First-principles data

r2SCAN+rVV10 with HSE06 band edges run on Li2Se(110) grown on Gd2O3(110) (remark: 4f levels left out) finished: valence-band edge of Li2Se above that of Gd2O3 = 1.21 eV, conduction-band edge of Li2Se above that of Gd2O3 = -0.51 eV
r2SCAN+rVV10 with HSE06 band edges run on Pnma LaYO3(110) on Pnna BiNbO4(010) finished: valence-band edge of LaYO3 above that of BiNbO4 = -0.843 eV, conduction-band edge of LaYO3 above that of BiNbO4 = 1.37 eV
HSE06 run on P-4m2 InGaP2(100) [zincblende (110)] on I-42d CuInSe2(110) (remark: not checked against measurements) finished: valence-band edge of InGaP2 above that of CuInSe2 = -0.21 eV, conduction-band edge of InGaP2 above that of CuInSe2 = 0.85 eV
r2SCAN+rVV10 with HSE06 band edges run on hexagonal CdS(10-10) grown on Pd3P2S8(0001) finished: valence-band edge of CdS above that of Pd3P2S8 = 0.875 eV, conduction-band edge of CdS above that of Pd3P2S8 = 0.542 eV
r2SCAN+rVV10 with HSE06 band edges run on I-42d AgAlSe2(103) on R3m MoS2(0001) finished: valence-band edge of AgAlSe2 above that of MoS2 = -0.44 eV, conduction-band edge of AgAlSe2 above that of MoS2 = 0.47 eV
r2SCAN+rVV10 with HSE06 band edges run on rhombohedral GeTe(11-20) grown on CuAlS2(110) finished: valence-band edge of GeTe above that of CuAlS2 = 1.05 eV, conduction-band edge of GeTe above that of CuAlS2 = -1.38 eV
r2SCAN+rVV10 with HSE06 band edges run on GaF3(10-14) grown on CaO(100) finished: valence-band edge of GaF3 above that of CaO = -5.45 eV, conduction-band edge of GaF3 above that of CaO = -3.00 eV
r2SCAN+rVV10 with HSE06 band edges run on InN(11-20) grown on LiH(100) finished: valence-band edge of InN above that of LiH = 0.199 eV, conduction-band edge of InN above that of LiH = -3.08 eV
r2SCAN+rVV10 with HSE06 band edges run on ZnIn2Te4(100) grown on As2O5(100) finished: valence-band edge of ZnIn2Te4 above that of As2O5 = 3.19 eV, conduction-band edge of ZnIn2Te4 above that of As2O5 = 0.84 eV
r2SCAN+rVV10 with HSE06 band edges run on cubic ZnS(110) grown on YF3(010) finished: valence-band edge of ZnS above that of YF3 = 4.06 eV, conduction-band edge of ZnS above that of YF3 = -2.85 eV
r2SCAN+rVV10 with HSE06 band edges run on LiCl(100) grown on Ba2ZrS4(001) finished: valence-band edge of LiCl above that of Ba2ZrS4 = -2.37 eV, conduction-band edge of LiCl above that of Ba2ZrS4 = 4.16 eV
r2SCAN+rVV10 with HSE06 band edges run on MgO(100) grown on MgRh2O4(100) finished: valence-band edge of MgO above that of MgRh2O4 = -0.541 eV, conduction-band edge of MgO above that of MgRh2O4 = 3.03 eV
r2SCAN+rVV10 with HSE06 band edges run on BiCuS2(100) grown on LaOF(101) finished: valence-band edge of BiCuS2 above that of LaOF = 2.51 eV, conduction-band edge of BiCuS2 above that of LaOF = -2.68 eV
r2SCAN+rVV10 with HSE06 band edges run on SiSe2(010) grown on BiS2(10-1) finished: valence-band edge of SiSe2 above that of BiS2 = -0.684 eV, conduction-band edge of SiSe2 above that of BiS2 = 0.546 eV
r2SCAN+rVV10 with HSE06 band edges run on cubic CdSe(110) grown on cubic GaN(110) finished: valence-band edge of CdSe above that of GaN = 0.489 eV, conduction-band edge of CdSe above that of GaN = -1.12 eV
r2SCAN+rVV10 with HSE06 band edges run on Pnma Na2S5(110) on Fd-3m ZnRh2O4(110) finished: valence-band edge of Na2S5 above that of ZnRh2O4 = 0.15 eV, conduction-band edge of Na2S5 above that of ZnRh2O4 = 0.00 eV